Calculated properties

At the r2SCAN+U level, rhombohedral NaLi2PuCl6 (sodium lithium plutonium chloride) (No. 146) shows a magnetic moment of 0.50 μ_B/atom.
According to PBEsol+SOC, PdFeOTe (Pmmn) (spins up-up-down-down) has a magnetic moment of 0.00 μ_B/atom.
According to HSE, cubic Rb2MoBr6 (rubidium molybdenum bromide) (No. 225) has a magnetic moment of 0.22 μ_B/atom.
According to rVV10, monoclinic MnGeS4 (No. 12) has a magnetic moment of 0.46 μ_B/atom.
At the r2SCAN0 level, CaWO4 (I41/amd) shows a magnetic moment of 0.00 μ_B/atom.
According to r2SCAN+rVV10, orthorhombic Cr2SiO4 (No. 70) has a magnetic moment of 0.00 μ_B/atom.
At the r²SCAN level, orthorhombic Ti6Fe5Ga intermetallic (No. 71) shows a magnetic moment of 0.18 μ_B/atom.
According to r²SCAN, monoclinic KHf2TiN4 (potassium hafnium titanium nitride) (No. 6) (remark: the magnetic order is undecided) has a magnetic moment of 0.00 μ_B/atom.
At the LDA level, tetragonal Sc3Cu4 intermetallic (No. 139) shows a magnetic moment of 0.00 μ_B/atom.
At the PBEsol+SOC level, BaCrS2 (P4/nmm) (spins parallel) shows a magnetic moment of 0.99 μ_B/atom.
According to r²SCAN, U5Ge4 (P63/mcm) has a magnetic moment of 1.66 μ_B/atom.
According to r²SCAN, rock salt ZrC (No. 225) has a magnetic moment of 0.00 μ_B/atom.